Calculated properties

At the DFT (r2SCAN) level, Zn4CuMn (P4/mmm) shows a ρλ figure of merit along the worst transport axis of 11.5 ×10⁻¹⁶ Ω m² and a current spin polarization of 37 %.
At the TM level, ZnAgAu2 (P4/mmm) shows a DOS near EF (about ±0.4 eV) of 0.280 states/eV per atom.
According to DFT (r2SCAN), K3NbO3S (P21/m) has a hull distance of 20 meV/atom, an E_coh per atom of 4.75 eV atom⁻¹ and a density ρ of 2.68 g/cm^3.
At the DFT (r2SCAN) level, TiMg2 (P-3m1) shows a ρλ figure of merit along the worst transport axis of 113 ×10⁻¹⁶ Ω m².
At the DFT (r2SCAN) level, CuAl2O4 (I41/amd) (at 300 K) shows a frequency at 50% cumulative lattice thermal conductivity for 100 nm grains of 153 cm^-1 and a frequency at 90% cumulative lattice thermal conductivity for 100 nm grains of 441 cm^-1.
At the PBEsol+DMFT at 600 K with U = 6.6 eV and a fixed double counting, paramagnetic level, YTa3V2Fe12 (I-4m2) (u: 6.6, double counting: fixed, bands: pbesol, kelvin: 600) shows a paramagnetic DMFT band gap of 0.0 eV, a m*/m_DFT from DMFT of 2.30, a Sommerfeld constant per formula unit calculated within DMFT of 179.9 mJ/(mol K²), a largest PM-state long-lived site magnetic moment along one axis calculated with DMFT of 1.17 Bohr magnetons and a maximum instantaneous local moment along a single axis (DMFT) of 2.27 Bohr magnetons.
According to r2SCAN+U, VCrLaCaO6 (Pc) has a calculated electronic band gap of 1.20 eV.
According to r2SCAN+U, FeSe3O9 (Cc) has a Curie–Weiss temperature of -3.5 K.
At the DFT (r2SCAN) level, Zr3TeSe2 (R32) shows a bulk modulus B0 of 114 GPa.
At the DFT (r2SCAN) level, Cr3GaMn2Se8 (R-3m) (temperature: 600 K) shows a lattice thermal conductivity along the a axis within a single 100 nm grain of 2.2 W m⁻¹ K⁻¹, a b-axis lattice thermal conductivity of a single 100 nm grain of 2.2 W m⁻¹ K⁻¹ and a grain-interior phonon thermal conductivity parallel to c at 100 nm grain size of 2.0 W m⁻¹ K⁻¹.
According to r2SCAN with HSE06 band edges, Mg_{Ga} in Ga3AgAs2Se2 (P-4m2) (2f site at (0.5, 0.5, 0.26), at the chemical potential limit giving the lowest defect formation energy) has a midgap formation energy of 0.80 eV.
At the MACE-MPA-0 (machine-learned potential) level, Ni4FeCu (Pmmm) shows a G_VRH of 79.57 GPa, a Young's modulus (Voigt–Reuss–Hill average) of 207.9 GPa, a VRH Poisson's ratio of 0.306, an aggregate compressional wave velocity VP of 5.722 km/s, a transverse elastic wave velocity in the polycrystal of 3.024 km/s and an elastic Debye temperature θD of 449.0 K.
At the DFT (r2SCAN) level, RuSr2RbO5 (Immm) shows an average Rb Bader charge of 0.83 e, an average Sr Bader charge of 1.58 e, an average Ru Bader charge of 2.08 e and an average O Bader charge of -1.21 e.
According to DFT (r2SCAN), Y5NS5 (C2/m) has an Y-4d N(EF) per eV per Y atom of 0.51, a N-2p N(EF) per eV per N atom of 0.054 and a S-3p N(EF) per eV per S atom of 0.046.
At the DFT (r2SCAN) level, PtRh2Fe (I-4m2) shows a μ_0M_s of 0.90 T and a spin polarization at EF of 23 %.
According to r2SCAN+rVV10, FeRb4Se4 (P4_2/nmc) has a Se-site Vzz of 19.0 ×10²¹ V/m² and a ηQ(Se) of 0.44.